Computed values

Crystal, Space group, Functional, Volume of the unit cell (4 atoms) [Å³], Volume per atom [Å³]
ordered Cd0.5Zn0.5Se, P3m1, PET-OMAD-S+D3(BJ) (machine-learned potential), 97.48, 24.37